In6Au2AgNi3 [R-3]
functional: PET-OMat-S (machine-learned potential)
unit-cell volume (hexagonal axes): 738.9 Å³
number of atoms in the cell: 36

TiK2O2S [C2/c]
functional: HSE06
unit-cell volume: 470.9 Å³
number of atoms in the cell: 24
volume per atom: 19.62 Å³

RhCo3Nb4 [Fmm2]
functional: SevenNet-l3i5 (machine-learned potential)
unit-cell volume: 475.7 Å³
number of formula units Z: 4

Ni3Cr [R-3m]
functional: MEAM (force field)
unit-cell volume (hexagonal axes, Z = 3): 134.4 Å³
volume per atom: 11.20 Å³

PtWS2Se2 [C2/m]
functional: rev-vdW-DF2
unit-cell volume (12 atoms): 250.4 Å³
volume per atom: 20.87 Å³

Ti3AsN [Cmcm]
functional: r²SCAN
unit-cell volume: 265.0 Å³
number of atoms in the cell: 20
volume per atom: 13.25 Å³

MgPt3 [Pm-3m]
functional: r²SCAN
unit-cell volume: 60.64 Å³
number of atoms in the cell: 4

Ruddlesden-Popper dibarium stannate [I4/mmm]
functional: r²SCAN
unit-cell volume: 230.3 Å³
number of formula units Z: 2

La3N4H3 [R3m]
functional: r²SCAN
unit-cell volume (hexagonal axes, Z = 3): 439.2 Å³

C11H5N3O4 [P-1]
functional: r²SCAN+rVV10
unit-cell volume (46 atoms): 494.0 Å³

ordered Hf0.5Zr0.5O2 [Cmmm]
functional: SCAN+rVV10
unit-cell volume: 150.1 Å³
number of atoms in the cell: 12

NaAg4Br5 [I4/mmm]
functional: PBEsol
unit-cell volume (Z = 2): 465.9 Å³

ordered Hf1.5Ti0.5O3 [Cmm2]
functional: r²SCAN
unit-cell volume: 212.0 Å³
number of atoms in the cell: 20

α-magnesium metal
functional: r²SCAN
unit-cell volume (2 atoms): 44.85 Å³
volume per atom: 22.42 Å³

Ag3Pt [Pm-3m]
functional: r²SCAN
unit-cell volume (Z = 1): 66.49 Å³

InAgLi2 [F-43m]
functional: SCAN
unit-cell volume (16 atoms): 273.1 Å³
volume per atom: 17.07 Å³

ArAs2 [P63/mmc]
functional: r²SCAN+D4
unit-cell volume: 182.3 Å³
number of atoms in the cell: 6

PtCo7 [P-6m2]
functional: MACE-MPA-0 (machine-learned potential)
unit-cell volume: 92.75 Å³
number of atoms in the cell: 8
volume per atom: 11.59 Å³

potassium dihydrogen orthovanadate [Fdd2]
functional: r²SCAN
unit-cell volume: 858.9 Å³
number of atoms in the cell: 64

AgCo2Nb [Pm-3m]
functional: r²SCAN
unit-cell volume (16 atoms): 220.8 Å³

SnSb4Te7 [P-3m1]
functional: vdW-DF2
unit-cell volume (Z = 1): 453.7 Å³

Cd6S5Se [Pmm2]
functional: PBEsol+U
unit-cell volume (12 atoms): 304.1 Å³

AlCd2CuTe4 [I-42m]
functional: GAM
unit-cell volume: 544.5 Å³
number of atoms in the cell: 16
volume per atom: 34.03 Å³

SnZrO4 [P-4m2]
functional: PET-OMat-S (machine-learned potential)
unit-cell volume (6 atoms): 70.96 Å³

Al3Ga5PSb7 [Pmm2]
functional: PBEsol
unit-cell volume: 442.3 Å³
number of formula units Z: 1
volume per atom: 27.65 Å³

ordered InP0.5As0.5 [R-3m]
functional: PET-OMat-S (machine-learned potential)
unit-cell volume (hexagonal axes): 269.6 Å³
number of atoms in the cell: 12

ZrSnBa2O6 [P4/mmm]
functional: PBEsol+U
unit-cell volume (10 atoms): 143.1 Å³

TaAl2O5 [P3]
functional: r²SCAN
unit-cell volume (Z = 6): 468.0 Å³

MoTi3Si2 [Fmm2]
functional: HSE06
unit-cell volume (Z = 4): 357.2 Å³

VAgCs2S4 [Fddd]
functional: optB86b-vdW
unit-cell volume: 1926 Å³
number of formula units Z: 8

TiSSe [P-3m1]
functional: PBE+D3(BJ)
unit-cell volume (Z = 2): 118.3 Å³

GaBa2Se4 [P21/c]
functional: revPBE+D3
unit-cell volume: 1664 Å³
number of atoms in the cell: 56